GaAlSc2InYN6 (C2)
functional: DFT (PBE)
unit cell volume: 279.2 Å³
number of atoms in the cell: 24

TaHfCa2N4 (P2/m)
functional: MACE-MPA-0 (machine-learned potential)
cell volume (8 atoms): 101.3 Å³
volume per atom: 12.66 Å³

KB2AsO6 (R-3)
functional: SevenNet-0 (machine-learned potential)
unit cell volume (hexagonal axes, Z = 3): 360.3 Å³

SrBaZrVO6 (F-43m)
functional: PET-OMat-S (machine-learned potential)
unit-cell volume (40 atoms): 542.4 Å³

Al2In3As5 (R3m)
functional: SevenNet-l3i5+D3(BJ) (machine-learned potential)
unit cell volume (hexagonal axes): 787.9 Å³
number of formula units Z: 3
volume per atom: 26.26 Å³

beta-quartz silicon(IV) oxide
functional: DFT (PBEsol)
volume of the unit cell (9 atoms): 124.1 Å³
volume per atom: 13.79 Å³

Sr6Li2SbAsO12 (R-3)
functional: DFT (PBEsol)
unit cell volume (hexagonal axes): 882.7 Å³
number of formula units Z: 3
volume per atom: 13.37 Å³

MgCaNH (I4_1md)
functional: DFT (PBE)
conventional cell volume (Z = 4): 217.7 Å³